Calculated properties

* Cd5ZnO6 [P31m]: SevenNet-l3i5 (machine-learned potential) unit cell volume (Z = 1) 194.8 Å³